First-principles data

HfVTi2S8 (space group P3m1), on the lattice of HfZrTi2S8 / HSE06 / magnetic moment per atom 0.1 Bohr magnetons per atom
GaVF5 (space group C2/c) / r2SCAN+U (remark: the magnetic order is undecided) / magnetic moment per atom 0.4 Bohr magnetons per atom
SrCa4Mg (space group Pmma) / r2SCAN / magnetic moment per atom 0.0 Bohr magnetons per atom
Be4P2S (space group I-4m2) / r2SCAN / magnetic moment per atom 0.0 Bohr magnetons per atom
PuPt2Si2 (space group P4/nmm), (100) surface, film 6.3 angstroms in thickness / LDA (remark: not the ground state) / magnetic moment per atom 1.1 Bohr magnetons per atom
Pt2RhO6 (space group C2/m) / r2SCAN+rVV10 / magnetic moment per atom 0.0 Bohr magnetons per atom
CsLi2CeCl6 (space group R-3) / r2SCAN+U / magnetic moment per atom 0.1 Bohr magnetons per atom
BaAg2Au3 (space group Cmcm) / r2SCAN / magnetic moment per atom 0.0 Bohr magnetons per atom
Hf2CS MAX phase / r2SCAN / magnetic moment per atom 0.0 Bohr magnetons per atom
Co2GaTaS6 (space group P3m1) / r2SCAN+rVV10 (remark: the magnetic order is undecided) / magnetic moment per atom 0.1 Bohr magnetons per atom
Mn2CoInC (space group P4/mmm) / r2SCAN / magnetic moment per atom 1.5 Bohr magnetons per atom
HoPdZn (space group P-62m) / r2SCAN (remark: 4f moments left out) / magnetic moment per atom 0.0 Bohr magnetons per atom
MnIr3 (space group P4/mmm) / PBEsol+SOC (remark: not the ground state) / magnetic moment per atom 0.0 Bohr magnetons per atom
CuGeF6 (space group P-1), biaxial ε_∥ = -1.5%, (001) plane / LDA / magnetic moment per atom 0.1 Bohr magnetons per atom
FrAuPuSe3 (space group Cmcm) / r2SCAN+rVV10 / magnetic moment per atom 0.0 Bohr magnetons per atom
TlPbRuCl6 (space group P-31c) / r2SCAN+rVV10 / magnetic moment per atom 0.1 Bohr magnetons per atom
TiSn2O6 (space group P-421m) / r2SCAN / magnetic moment per atom 0.0 Bohr magnetons per atom
Sr4Pd5ZnP6 (space group Immm) / r2SCAN / magnetic moment per atom 0.0 Bohr magnetons per atom
C10H6Br2Cl2CuI2N2 (space group C2/c) / r2SCAN+rVV10 / magnetic moment per atom 0.0 Bohr magnetons per atom
Sc10Sn3Bi3 (space group P-62m) / r2SCAN / magnetic moment per atom 0.3 Bohr magnetons per atom
SrZrNi10 (space group Pmmm) / r2SCAN / magnetic moment per atom 0.3 Bohr magnetons per atom
Co3AgCu3 (space group Imm2) / LDA / magnetic moment per atom 0.6 Bohr magnetons per atom
ordered Sr0.25Ca0.75VO3 (space group Pm) / r2SCAN+U / magnetic moment per atom 0.0 Bohr magnetons per atom
Pt3Ga2 (space group R-3) / PBEsol / magnetic moment per atom 0.0 Bohr magnetons per atom
FeAu9Zn2 (space group P4/mmm) / PBEsol / magnetic moment per atom 0.3 Bohr magnetons per atom
Sr2MgNpS5 (space group Cmc21) / r2SCAN / magnetic moment per atom 0.0 Bohr magnetons per atom
Tl2Pb2NpO6 (space group C2/m) / r2SCAN+U / magnetic moment per atom 0.1 Bohr magnetons per atom
Mn3SnGe2 (space group P6/mmm) / r2SCAN / magnetic moment per atom 1.1 Bohr magnetons per atom
A15 Nb3Pb (space group Pm-3n) / r2SCAN0 / magnetic moment per atom 0.2 Bohr magnetons per atom
Mn5CrO8 (space group C2/m) / r2SCAN+U / magnetic moment per atom 0.0 Bohr magnetons per atom
NiSc2Se5 (space group P-3m1) / r2SCAN+rVV10 / magnetic moment per atom 0.0 Bohr magnetons per atom
NaMoSiO5 (space group C2/c) / r2SCAN+U / magnetic moment per atom 0.1 Bohr magnetons per atom